Computed values

CaTa<sub>4</sub>O<sub>11</sub> (#182), (11-20)-oriented surface, top layer 2 O, then half a layer of O, 2 Ta, 2 O, Ta and 2 O, from the bulk band edges; HSE06; CBM depth below vacuum 3.77 eV